Formula  Space group  Method  Result
Fe7 Ni3  P4/mmm  r2SCAN  total magnetic moment 21.51 μB/formula unit
As1 Ni5 Te2  I4/mmm  r2SCAN+rVV10  total magnetization 0.00 μB per formula unit